Computed values

* Hg2Cd4TeSSe4 in Cm: r2SCAN meta-GGA unit cell volume (Z = 2) 707.0 Å³
* lithium zinc tin telluride (Li2ZnSnTe4) in I-42m: r2SCAN meta-GGA unit cell volume 499.2 Å³, number of formula units Z 2, volume per atom 31.20 Å³
* La2Sb2O7 in Fd-3m: r2SCAN meta-GGA unit cell volume 1304 Å³, number of formula units Z 8
* rock-salt NbC: PET-OMAD-S (machine-learned potential) unit cell volume (8 atoms) 88.25 Å³, volume per atom 11.03 Å³
* TiMo3C2N2 in P-3m1: r2SCAN meta-GGA unit cell volume 81.46 Å³, number of atoms in the cell 8
* calcium aluminum bismuth oxide (CaAlBiO) in P63mc: DFT (PBEsol) unit cell volume (8 atoms) 177.3 Å³, volume per atom 22.16 Å³
* strontium nickel oxide (SrNiO3) in P63mc: OFR2 unit cell volume 118.4 Å³, number of formula units Z 2, volume per atom 11.84 Å³
* SrSc2B2O7 in R32: r2SCAN+rVV10 unit cell volume (hexagonal axes) 593.6 Å³, number of formula units Z 3
* Ti5Nb5Ge6 in Amm2: r2SCAN meta-GGA unit cell volume 537.6 Å³, number of atoms in the cell 32
* barium indium lead oxide (BaIn2PbO6) in R-3: MACE-MPA-0 (machine-learned potential) unit cell volume (hexagonal axes) 547.8 Å³, number of atoms in the cell 30
* Ag16CdZn7Si8Se32 in I-4: r2SCANh unit cell volume 3112 Å³, number of formula units Z 2
* ScBi2SbSe2Te4 in Pm: HSE06+D3(BJ) unit cell volume (Z = 1) 292.3 Å³
* cesium rubidium gold bromide (CsRb2Au3Br6) in C2/m: r2SCAN meta-GGA unit cell volume 1252 Å³, number of atoms in the cell 24
* Ge3As2P in C2/m: r2SCAN+D3(BJ) unit cell volume 544.7 Å³, number of atoms in the cell 24, volume per atom 22.70 Å³
* gallium aluminum nitride (GaAlN2) in Pna21: HSE06 hybrid DFT unit cell volume 173.9 Å³, number of atoms in the cell 16, volume per atom 10.87 Å³
* lead titanium oxide (PbTiO3) in C2/m: r2SCAN+rVV10 unit cell volume 273.2 Å³, number of formula units Z 4
* thallium lutetium oxide (TlLuO2) in R-3m: r2SCAN+rVV10 unit cell volume (hexagonal axes, Z = 3) 190.4 Å³
* In2GaAlN4 in I-4: DFT (PBE) unit cell volume 214.3 Å³, number of formula units Z 2, volume per atom 13.39 Å³
* Y-Pd-Al compound YPd2Al3 in P6/mmm: r2SCAN meta-GGA unit cell volume (Z = 1) 104.6 Å³
* hafnium tantalum titanium nitride (HfTaTiN3) in Imm2: SevenNet-0 (machine-learned potential) unit cell volume 129.1 Å³, number of atoms in the cell 12, volume per atom 10.75 Å³
* VZnAl2 in I-4m2: r2SCAN meta-GGA unit cell volume (8 atoms) 113.4 Å³, volume per atom 14.17 Å³
* CaBiZnO2(PO4) in Pnma: r2SCAN meta-GGA unit cell volume (40 atoms) 534.4 Å³
* Sr3SSe2 in P-3m1: DFT (PBEsol) unit cell volume 172.7 Å³, number of atoms in the cell 6
* zirconium tungsten silicide (Zr2WSi2) in P4/mbm: r2SCAN meta-GGA unit cell volume (10 atoms) 170.3 Å³